## sulvanite Cu3NbTe4 (space group P-43m)
r²SCAN+rVV10 results
formation energy per atom: -0.33 eV/atom

## Cr3 Pd12 Ti1 (space group P4/mmm)
r²SCAN results
formation energy per atom: -0.29 eV/atom

## Ca1 Fe1 O6 Sb2 (space group R3)
LDA results
formation energy per atom: -1.84 eV/atom

## Co8 Mo1 (space group I4/mmm)
r²SCAN results
formation energy per atom: 0.14 eV/atom

## O9 Se3 Zr1 (space group Cc)
r²SCAN results
formation energy per atom: -1.36 eV/atom

## C1 Hf2 Mo2 N2 (space group Imm2)
BEEF-vdW results
formation energy per atom: -0.71 eV/atom

## Be1 Cu2 F4 (space group I-42m)
r²SCAN results
formation energy per atom: -2.03 eV/atom

## zirconium digermanide (space group Cmcm)
r²SCAN results
formation energy per atom: -0.62 eV/atom

## Mg1 Mn1 Pt2 (space group I4/mmm)
r²SCAN results
formation energy per atom: -0.81 eV/atom

## Ge1 La1 Ni1 (space group P4/nmm)
PBEsol results
formation energy per atom: -0.72 eV/atom

## Al3 Cu1 Pt2 (space group P-3m1)
PET-OMat-S (machine-learned potential) results
formation energy per atom: -0.76 eV/atom

## Pd2SeS (space group P-4m2)
r²SCAN+rVV10 results
formation energy per atom: -0.38 eV/atom

## GaPO4 (space group I-4)
r²SCAN results
formation energy per atom: -2.31 eV/atom
experiment: GaPO4 (trigonal, P3121): formation enthalpy -2.441 eV/atom

## Au2 Br2 O1 Rb6 (space group C2/m)
r²SCAN+rVV10 results
formation energy per atom: -1.05 eV/atom

## NiAs-type manganese selenide
r²SCAN results
formation energy per atom: -0.93 eV/atom
experiment: MnSe (Fm-3m): formation enthalpy -154.9 kJ/mol, or -0.8027 eV/atom

## full-Heusler TiFe2Ge
RPA@r²SCAN results
formation energy per atom: -0.43 eV/atom

## WV2S4Se2 (space group P-6m2)
HSE06+D3(BJ) results
remark: doubtful: it includes the strain energy of another functional's geometry
formation energy per atom: -0.92 eV/atom

## Li2 Np1 Se4 Sr1 (space group P2/m)
r²SCAN results
formation energy per atom: -1.72 eV/atom

## Al2 Rh1 Ti1 (space group P4mm)
RPA@r²SCAN results
formation energy per atom: -0.58 eV/atom

## Ga4Te2SeS (space group Pm)
r²SCAN+D3(BJ) results
formation energy per atom: -0.55 eV/atom

## Ba2 H1 O6 Ru1 (space group Cm)
r²SCAN results
formation energy per atom: -1.88 eV/atom

## Ac2 Na1 Os1 Se6 (space group Fm-3m)
LDA results
formation energy per atom: -0.91 eV/atom

## Al5 Pt2 Sr1 (space group Immm)
r²SCAN results
formation energy per atom: -0.88 eV/atom

## Ag4 Al1 Ba1 In2 (space group R-3m)
r²SCAN results
formation energy per atom: -0.17 eV/atom

## PN2H (space group P2/c)
r²SCAN results
formation energy per atom: -0.47 eV/atom

## As1 K1 Sn1 Te3 (space group P2_1/m)
r²SCAN+rVV10 results
formation energy per atom: -0.41 eV/atom

## Ca3 O12 Pb1 Ti4 (space group Pm)
r²SCAN results
formation energy per atom: -3.20 eV/atom

## Cm3SiS6Cl (space group P2_1)
r²SCAN results
formation energy per atom: -1.90 eV/atom

## N8 Sc3 Ta1 Zr4 (space group R-3m)
r²SCAN results
formation energy per atom: -1.96 eV/atom

## Al5 Co4 Mn1 (space group P4/mmm)
PBEsol results
formation energy per atom: -0.55 eV/atom

## TlSrMnI5 (space group C2/c)
r²SCAN+U+rVV10 results
formation energy per atom: -1.16 eV/atom

## Co1 Sc6 Se2 (space group P-62m)
r²SCAN results
formation energy per atom: -0.84 eV/atom